r2SCAN+rVV10 predicts that Sb2TeS2 (Pnma) has a total magnetic moment per atom of 0.0 μB per atom.

DFT (LDA) gives L12 Fe3Ge (spins parallel) a total magnetic moment per atom of 1.5 μB per atom. In the lab, Fe3Ge (cubic L1_2 (ε1), Pm-3m) shows a saturation moment per atom of 1.65 μB (0 K).

r2SCANh gives layered LCO a total magnetic moment per atom of 0.0 μB per atom.

DFT-r2SCAN predicts that Na2SnTe4 (#14) has a total magnetic moment per atom of 0.0 μB per atom.

r2SCAN+U predicts that Mn3Cr(PO4)4 (Pm) has a total magnetic moment per atom of 0.0 μB per atom.

DFT-r2SCAN gives CrZn5 (Cmmm) a total magnetic moment per atom of 0.0 μB per atom.

DFT-r2SCAN predicts that K2Tl3PuO6 (#12) has a total magnetic moment per atom of 0.0 μB per atom.

HSEsol gives NaLiSn2Te3 (#160) a total magnetic moment per atom of 0.0 μB per atom.

r2SCAN+rVV10 gives HgOsO4 (#15) a total magnetic moment per atom of 0.0 μB per atom.

DFT-PBEsol predicts that La3NdTe4Cl4 (I4mm) has a total magnetic moment per atom of 0.3 μB per atom.

r2SCAN+U gives Fe3TiO6 (P1) (remark: the magnetic order is undecided) a total magnetic moment per atom of 0.0 μB per atom.

AM05 predicts that Ta3VMn4Co8 (#221) (+1.5% biaxial strain in the (111) plane) has a total magnetic moment per atom of 1.4 μB per atom.

DFT-HSE06 predicts that BeMn3Te4 (P-4m2) (+2.25% uniaxial strain along [110], other dimensions held) has a total magnetic moment per atom of 0.0 μB per atom.

r2SCAN+U predicts that Pu7PBr12 (#148) has a total magnetic moment per atom of 2.0 μB per atom.

DFT-PBEsol gives U2TlSe6 (#71) (+1.2% biaxial strain in the (001) plane) (remark: doubtful: the k-mesh, or the interpolation on it, may be too coarse) a total magnetic moment per atom of 0.4 μB per atom.

DFT (LDA) predicts that InMoS2 (#187) has a total magnetic moment per atom of 0.0 μB per atom.

r2SCAN+U gives Ni2MnRhO6 (#146) a total magnetic moment per atom of 0.6 μB per atom.

DFT-r2SCAN gives Ti3CrIr12 (P4/mmm) a total magnetic moment per atom of 0.0 μB per atom.

DFT-PBEsol gives Co2PtSiO4 (#42) (remark: doubtful: it relaxed to a cell whose proportions differ from the given one's by over 8%) a total magnetic moment per atom of 0.7 μB per atom.

DFT-r2SCAN gives CaRu2Zn2B (#123) a total magnetic moment per atom of 0.1 μB per atom.

DFT-r2SCAN predicts that Ce3Mn2N6 (#139) has a total magnetic moment per atom of 0.0 μB per atom.

DFT-r2SCAN predicts that ScInS3 (#70) has a total magnetic moment per atom of 0.0 μB per atom.

DFT-r2SCAN predicts that Y2CrGaC (#123) has a total magnetic moment per atom of 0.0 μB per atom.

vdW-DF2 predicts that Ni2MnGa (#225) has a total magnetic moment per atom of 1.0 μB per atom. When it is measured, the saturation moment per atom is 1.04 μB (L21, spontaneous magnetisation at 4.2 or 5 K).

DFT-r2SCAN gives EuNi3N3 (#148) (remark: the magnetic order is undecided) a total magnetic moment per atom of 0.5 μB per atom.

rev-vdW-DF2 gives GaAlSe3 (C2/m) a total magnetic moment per atom of 0.0 μB per atom.

PBEsol+SOC predicts that Eu2H3I (P-3m1) has a total magnetic moment per atom of 2.3 μB per atom.

DFT-HSE06 predicts that Ca2ZrTiGe2O10 (P-1) has a total magnetic moment per atom of 0.0 μB per atom.

vdW-DF2 predicts that AlB2-type chromium diboride has a total magnetic moment per atom of 0.4 μB per atom.

vdW-DF2 gives RbFeF6 (R-3m) (on the lattice of RbRuF6) a total magnetic moment per atom of 0.4 μB per atom.

r2SCAN+U gives Sn2MoO6 (#150) a total magnetic moment per atom of 0.0 μB per atom.

r2SCAN+rVV10 predicts that Fe7Co (#229) has a total magnetic moment per atom of 2.5 μB per atom.